Calculated properties

- hexagonal La3CoWO6S3 in #176, Co monovacancy, in the growth that favours it most: r2SCAN with HSE06 band edges formation energy with the Fermi level at midgap 0.56 eV
- monoclinic Li2HPO3·H2O in #14, Li monovacancy, site 4e at 0.31 0.16 0.44, in equilibrium with the phases into which the crystal would decompose: r2SCAN+rVV10 with HSE06 band edges (remark: further charges may be stable) formation energy with the Fermi level at midgap 0.66 eV